First-principles data

compound & symmetry & method & remark & result \\
\hline
Bi2GeSe4 & R-3m & r2SCAN+rVV10 & - & volume of the unit cell (hexagonal axes, 21 atoms) 567.2 Å³ \\
Mn2In2O7 & Fd-3m & r²SCAN & - & volume of the conventional unit cell (88 atoms) 917.8 Å³ \\
MnFeN2 & P-4m2 & GGA-PBEsol & - & cell volume (Z = 1) 36.92 Å³ \\
K5Mn6Sb4As2 & I4/mmm & GGA-PBE & - & unit-cell volume 909.8 Å³; number of formula units Z 2 \\
Cd2Zn2S3Te & Pmm2 & PET-MAD-S 1.6+D3(BJ) (machine-learned potential) & - & unit cell volume 192.3 Å³; number of formula units Z 1 \\
Ba5Al5Sb & P-6m2 & r²SCAN & - & volume of the unit cell 355.6 Å³; number of formula units Z 1 \\
MgInGaO4 & Imma & r²SCAN & - & unit cell volume 316.4 Å³; number of formula units Z 4 \\
zinc-blende AlAs & F-43m & GFN1-xTB (tight binding) & - & cell volume 173.6 Å³; number of atoms in the cell 8 \\
Co2In2Cr7S16 & R3m & r²SCAN & - & volume of the conventional unit cell (hexagonal axes) 1528 Å³; number of formula units Z 3 \\
Ga3AlP4 & R3m & GFN1-xTB (tight binding) & - & unit cell volume (hexagonal axes) 532.9 Å³; number of formula units Z 3 \\
Bi2ScAlO6 & R3 & GGA-PBEsol & - & unit cell volume (hexagonal axes) 367.3 Å³; number of atoms in the cell 30 \\
MnFe4 & I4/mmm & OFR2 & - & conventional cell volume (10 atoms) 108.9 Å³ \\
AuZn2SbO4 & P2/m & MACE-MPA-0 (machine-learned potential) & - & cell volume V (Z = 1) 116.9 Å³ \\
InAl4P4Sb & R3m & PET-OMAD-S (machine-learned potential) & - & cell volume V (hexagonal axes) 687.9 Å³; number of formula units Z 3; volume per atom 22.93 Å³ \\
PaMg2Rh3 & Cmmm & r²SCAN & - & volume of the unit cell 203.0 Å³; number of formula units Z 2 \\
KLiVF6 & C2 & r2SCAN+U & - & cell volume (Z = 2) 262.3 Å³ \\
Bi2Te2Se & R-3m & LDA & - & unit cell volume (hexagonal axes) 467.9 Å³; number of formula units Z 3 \\
SrS2 & Immm & MACE-MPA-0 (machine-learned potential) & - & volume of the conventional unit cell (Z = 2) 163.9 Å³; volume per atom 27.32 Å³ \\
Zr2NbC3 & Pnma & r²SCAN & - & cell volume V (24 atoms) 297.6 Å³; volume per atom 12.40 Å³ \\
SrCo2In2 & I4/mmm & GGA-PBEsol & - & conventional cell volume 198.3 Å³; number of atoms in the cell 10 \\
HfZr4N5 & R-3m & optB88-vdW & - & cell volume V (hexagonal axes) 363.2 Å³; number of atoms in the cell 30; volume per atom 12.11 Å³ \\
K5AuO2 & Cmcm & r2SCAN+rVV10 & - & unit cell volume 888.6 Å³; number of atoms in the cell 32 \\
K2ZrO3 & C2/m & r²SCAN & - & unit cell volume 370.8 Å³; number of atoms in the cell 24 \\
TiNb2Mo3N6 & P3m1 & PET-OMat-S (machine-learned potential) & - & conventional cell volume 124.4 Å³; number of atoms in the cell 12 \\
Lu2TaNbO8 & P2 & GGA-PBE & - & volume of the conventional unit cell 146.9 Å³; number of formula units Z 1 \\
TiMn2Rh3 & P4/mmm & r²SCAN & - & cell volume (Z = 1) 85.92 Å³; volume per atom 14.32 Å³ \\
1T-PdSe2 & P-3m1 & vdW-DF2 & - & cell volume V (Z = 1) 71.97 Å³ \\
BaHfF6 & Cmme & r²SCAN & doubtful: two programs disagree under PBEsol & cell volume V 469.8 Å³; number of formula units Z 4; volume per atom 14.68 Å³ \\
SeO3 & P6322 & TM & - & unit-cell volume (8 atoms) 74.33 Å³; volume per atom 9.291 Å³ \\
Tl4SbPBi2 & I-4 & MACE-MPA-0 (machine-learned potential) & - & unit cell volume 591.4 Å³; number of formula units Z 2 \\
NbMo2 & P-3m1 & SevenNet-0 (machine-learned potential) & - & unit cell volume (3 atoms) 49.98 Å³; volume per atom 16.66 Å³ \\
Ni3Cu3Sn2 & Pm & MACE-MPA-0 (machine-learned potential) & - & volume of the conventional unit cell 108.6 Å³; number of atoms in the cell 8 \\